Simulation summary

Q: What does r²SCAN give for tellurium-site iodine (ITe) (site 2 of 3) in HgZn5Se3Te3 [Cm] (1/9 substitution) (remark: doubtful)?
A: The ΔE_sub is 0.91 eV.

Task: estimate the r²SCAN result for BaIr2B2 [I4/mmm].
Answer: % change in a per 1% change in cell volume 0.19 and relative change in cell parameter c (%) for a relative volume change of 1% 0.62

Task: estimate the HSE06 result for RbPa2SbS8 [Cm].
Answer: computed lowest direct bandgap 1.82 eV, computed E_g^SOC 1.61 eV and computed E_g^dir (with SOC) 1.63 eV

Task: estimate the r2SCAN+rVV10 result for Pd2AuF6 [C2/m].
Answer: ΔE_hull 150 meV/atom, E_coh 3.19 eV per atom, density 6.32 g/cm^3 and formation enthalpy with spin-orbit coupling -1.188 eV per atom

Q: What does r2SCAN with HSE06 band edges give for a vacancy on the germanium sublattice (VGe) in GeAs2O4 [P2_1/c] (under the most favorable growth conditions for the defect) (remark: further charges may be stable)?
A: The charge-state 0 formation energy (E_F at the VB maximum) is -0.04 eV, the charge-state -1 formation energy (E_F at the VB maximum) is 1.32 eV and the charge-state -2 formation energy (E_F at the VB maximum) is 2.99 eV.

Q: What does HSE06 give for C12H12CdO6 [C222_1]?
A: The computed lowest direct bandgap is 3.47 eV and the computed E_g^SOC is 3.30 eV.

Task: estimate the r²SCAN result for MgGaSn4 [P2_1/c].
Answer: unscreened intraband plasma energy 5.90 eV, minimum Drude plasma frequency over polarization directions 4.88 eV, lowest plasmon energy 13.30 eV, quasi-static Q_LSPR (−ε_1/ε_2) at 633 nm 1.2, percentage of solar radiation absorbed by an opaque slab 17 % and luminous transmittance of a 10 nm thick film 12 %

Task: estimate the r2SCAN+rVV10 result for R-3 Pd20Te7 (10-11) deposited on P4/mbm Nb3B2 (100).
Answer: interfacial work of separation 3.96 J/m^2, shortest interatomic distance across the interface 2.21 angstrom and ΔΦ (Pd20Te7 relative to Nb3B2) 0.798 eV

Q: What does r2SCAN+D3(BJ)+SOC give for Mo3B2 [P4/mbm]?
A: The mean density of states in a window of roughly ±0.2 eV centred on E_F is 0.458 states/eV per atom.

Task: estimate the r2SCAN+SOC result for electrons in ordered Hg0.5Zn0.5Se [Pmn2_1] (remark: The undoped crystal's own electrons and holes change the coefficient by 10 μV/K or more up to 10¹⁸ per cm³ at 600 K and up to 10¹⁸ at 900 K, and the second set's often at heavier doping and lower temperature too. Those values hang on the gap, and on giving electrons and holes the same relaxation time. r2SCAN usually makes a gap too narrow).
Answer: maximum S²σ/τ at 300 K 0.81 ×10¹⁰ W/(m K² s), maximum S²σ/τ at 600 K 2.3 ×10¹⁰ W/(m K² s) and maximum S²σ/τ at 900 K 4.4 ×10¹⁰ W/(m K² s)

Task: estimate the r2SCAN+rVV10 result for Rb3CuTe2 [R-3c].
Answer: NN Cu–Te separation 2.42 angstrom and NN Rb–Te separation 3.62 angstrom

Q: What does r2SCAN with HSE06 band edges give for an Er3Si5/Si (100) Schottky contact (remark: this method failed its lab check; 4f levels left out)?
A: The barrier height Φ_Bn is 0.17 eV and the barrier height Φ_Bp is 0.95 eV.